{"compound": "Mo3Sb7", "space_group": "Im-3m", "method": "vdW-DF-cx", "conventional cell volume (40 atoms) [Å³]": 876.0, "volume per atom [Å³]": 21.90}
{"compound": "InCuSc2O4", "space_group": "P-6m2, No. 187", "method": "DFT (PBE)", "conventional cell volume (8 atoms) [Å³]": 111.0}
{"compound": "MgInB2C2", "space_group": "Pmm2, No. 25", "method": "DFT (PBEsol)", "conventional cell volume [Å³]": 69.75, "number of atoms in the cell": 6}
{"compound": "SmS2", "space_group": "P21/c, No. 14", "method": "PET-OMat-S (machine-learned potential)", "conventional cell volume (Z = 4) [Å³]": 256.1, "volume per atom [Å³]": 21.34}